DFT results

formula  space group  functional  result
C₁₆H₂₀FeN₁₄S₂  P-1, #2  r2SCAN+rVV10  nearest-neighbour bond length d(C–H) 1.08 Å; nearest-neighbour bond length d(C–N) 1.18 Å; nearest-neighbour bond length d(C–S) 1.62 Å; nearest-neighbour bond length d(Fe–N) 1.91 Å
La₂Pd₂Te  P4/mbm, #127  r2SCAN+rVV10  nearest-neighbour Pd–Pd distance 2.73 Å; nearest-neighbour bond length d(La–Pd) 2.97 Å; nearest-neighbour bond length d(Pd–Te) 3.14 Å
BiMg₂MnO₆  R3, #146  r2SCAN+U  nearest-neighbour bond length d(Mn–O) 1.91 Å; nearest-neighbour bond length d(Mg–O) 2.01 Å; nearest-neighbour bond length d(Bi–O) 2.17 Å
K₄Nb₂OS₁₀  Pca2₁, #29  r2SCAN+rVV10  nearest-neighbour bond length d(Nb–O) 1.76 Å; nearest-neighbour S–S distance 2.07 Å; nearest-neighbour bond length d(Nb–S) 2.26 Å; nearest-neighbour bond length d(K–O) 2.62 Å; nearest-neighbour bond length d(K–S) 3.04 Å
HfZr5C6  C2/m  DFT (r2SCAN)  nearest-neighbour bond length d(Hf–C) 2.34 Å; nearest-neighbour bond length d(Zr–C) 2.35 Å
Ba₃O₆Ta  C2/m, #12  DFT (r2SCAN)  nearest-neighbour bond length d(Ta–O) 1.99 Å; nearest-neighbour bond length d(Ba–O) 2.59 Å
HfIrRhZn  F-43m, #216  DFT (r2SCAN)  nearest-neighbour bond length d(Hf–Ir) 2.71 Å; nearest-neighbour bond length d(Rh–Zn) 2.71 Å
NbPdPt  Imm2, #44  DFT (r2SCAN)  nearest-neighbour bond length d(Nb–Pt) 2.79 Å; nearest-neighbour bond length d(Pd–Pt) 2.80 Å
PaIrPO  P4/nmm  DFT (r2SCAN)  nearest-neighbour bond length d(Pa–O) 2.36 Å; nearest-neighbour bond length d(Ir–P) 2.40 Å
CuHfMgPt  F-43m, #216  DFT (r2SCAN)  nearest-neighbour bond length d(Hf–Pt) 2.77 Å; nearest-neighbour bond length d(Mg–Cu) 2.77 Å; nearest-neighbour bond length d(Mg–Pt) 2.77 Å
Ag₂K₂NpSe₄  C2/m, #12  r2SCAN+rVV10  nearest-neighbour bond length d(Ag–Se) 2.62 Å; nearest-neighbour bond length d(Np–Se) 2.84 Å; nearest-neighbour bond length d(K–Se) 3.33 Å
FeIn₂Ni₉  P4/mmm, #123  DFT (r2SCAN)  nearest-neighbour bond length d(Fe–Ni) 2.46 Å; nearest-neighbour Ni–Ni distance 2.46 Å; nearest-neighbour bond length d(Ni–In) 2.58 Å
Br₇In₃Te  Cm, #8  r2SCAN+rVV10  nearest-neighbour bond length d(In–Br) 2.69 Å; nearest-neighbour bond length d(In–Te) 2.82 Å
Al₃Au₄GeLa₂  P-4m2, #115  DFT (r2SCAN)  nearest-neighbour bond length d(Au–Al) 2.53 Å; nearest-neighbour bond length d(Au–Ge) 2.62 Å; nearest-neighbour bond length d(La–Au) 3.39 Å
INiO₆Tl  P312, #149  DFT (r2SCAN)  nearest-neighbour bond length d(I–O) 1.90 Å; nearest-neighbour bond length d(Ni–O) 2.01 Å; nearest-neighbour bond length d(Tl–O) 2.29 Å
AlNi₂Ti₅Zr₂  P4/mbm, #127  DFT (r2SCAN)  nearest-neighbour bond length d(Ti–Ni) 2.43 Å; nearest-neighbour bond length d(Ti–Al) 2.77 Å; nearest-neighbour bond length d(Zr–Ni) 2.91 Å
AgAuAl  Cmcm  DFT (r2SCAN)  nearest-neighbour bond length d(Au–Al) 2.60 Å; nearest-neighbour Ag–Ag distance 2.80 Å
CsTmMnCl6  P312  r2SCAN+U+rVV10  nearest-neighbour bond length d(Mn–Cl) 2.55 Å; nearest-neighbour bond length d(Tm–Cl) 2.59 Å; nearest-neighbour bond length d(Cs–Cl) 3.43 Å
Sr3CaIr8  R3m  DFT (r2SCAN)  nearest-neighbour Ir–Ir distance 2.68 Å; nearest-neighbour bond length d(Ca–Ir) 3.14 Å; nearest-neighbour bond length d(Sr–Ir) 3.14 Å
Fe₁₄GaMo  Cmmm, #65  DFT (r2SCAN)  nearest-neighbour Fe–Fe distance 2.45 Å; nearest-neighbour bond length d(Fe–Ga) 2.50 Å; nearest-neighbour bond length d(Mo–Fe) 2.50 Å
CsLiReCl6  P312  r2SCAN+rVV10  nearest-neighbour bond length d(Re–Cl) 2.36 Å; nearest-neighbour bond length d(Li–Cl) 2.53 Å; nearest-neighbour bond length d(Cs–Cl) 3.41 Å
F₆InLiW  C2/c, #15  r2SCAN+U  nearest-neighbour bond length d(W–F) 1.95 Å; nearest-neighbour bond length d(Li–F) 1.97 Å; nearest-neighbour bond length d(In–F) 2.67 Å
MnNi6Sb  P-6m2  DFT (r2SCAN)  nearest-neighbour Ni–Ni distance 2.46 Å; nearest-neighbour bond length d(Mn–Ni) 2.58 Å; nearest-neighbour bond length d(Ni–Sb) 2.58 Å
F₁₂KPd₃Rb₄  Im-3m, #229  DFT (r2SCAN)  nearest-neighbour bond length d(Pd–F) 1.99 Å; nearest-neighbour bond length d(K–F) 2.39 Å; nearest-neighbour bond length d(Rb–F) 3.09 Å